Simulation summary

With GGA-PBE, we obtain for CsSmGeS4 (#4) a cell volume per atom of 30 Å³ per atom.
With PET-MAD-S 1.6 (machine-learned potential), we obtain for AgInSn (R3m) a C11 of 52.12 GPa, a C12 of 47.88 GPa, a C13 of 52.51 GPa, a C33 of 67.57 GPa and a C44 of -21.78 GPa.
Calculations on Li2ZnSnS4 (#7) with r2SCAN+rVV10 yield a magnetization M of 0.0 μ_B/atom.
Calculations on LuOAt (#12) with r2SCAN+D4 yield a cell volume per atom of 26 Å³ per atom.
Calculations on the (11-20) surface of ferroelectric LiTaO3 (R3c) (10.3 Å film) with GGA-PBEsol yield a CBM depth below vacuum of 3.3 eV.
With r²SCAN, we obtain for NaMnTe2 (#164) a ΔEf of -0.7 eV/atom.
With r²SCAN, we obtain for CsAgCl2 (#47) a magnetization M of 0.0 μ_B/atom.
Calculations on RbFe(SO4)2 (P-3) with r²SCAN yield a largest atom-resolved magnetic moment of 3.99 μ_B, a magnetization of 0.00 T and an E(lowest non-FM order) − E(FM) of -8 meV per magnetic atom.